DFT results

Formula & Space group & Method & Remark & Total magnetic moment per formula unit [μB] \\
\hline
LiTlS & Pnma, No. 62 & HSE06+D3 & - & 0.00 \\
Mg$_2$Hf$_4$N & P-3m1, No. 164 & DFT-r2SCAN & - & 0.00 \\
MnFe$_2$Pd$_3$Ni$_3$ & R32, No. 155 & DFT-HSE06 & another spin order may be lower & 14.49 \\
Li$_2$FeWO$_6$ & P1, No. 1 & r2SCAN+U & - & 0.00 \\